Simulation summary

| crystal | space group | method | unit cell volume [Å³] | number of formula units Z | volume per atom [Å³] |
|---|---|---|---|---|---|
| PtFeSb6 | C2/m | r²SCAN | 788.8 | 4 | 24.65 |